crystal	space group	theory	spectral position of the reflectivity minimum [nm]	reflectivity at the dip [%]
Ba2Au4Zn3Bi	P-4m2, no. 115	r²SCAN	500	61
Sc4RuZnGa2	R-3m, no. 166	r²SCAN	450	46
NbVCTe2	P3m1, no. 156	r2SCAN+rVV10	520	42
LaYB12	Fm-3m	r²SCAN	660	4
YAu2Zn9	I41/amd	r²SCAN	480	62
Sc4Ni7Ge6	Im-3m, no. 229	r²SCAN	410	41
La4Pt3Cu	Pm, no. 6	r²SCAN	460	41
Nb2CSe	P63/mmc, no. 194	r²SCAN	420	36